Calculated properties

Ga2SiTe(110) [I-42d] by band alignment in G0W0 (on r2SCAN's bands) => surface ionisation energy by G0W0 5.52 eV, surface electron affinity by G0W0 3.96 eV, margin for making hydrogen at pH 7 by G0W0 0.07 eV, margin for making oxygen at pH 7 by G0W0 0.27 eV, limiting margin for splitting neutral water by G0W0 at the most stable face 0.07 eV
KMnNpSe3 [P2_1/m] by r2SCAN+rVV10 => volume 29 Å³ per atom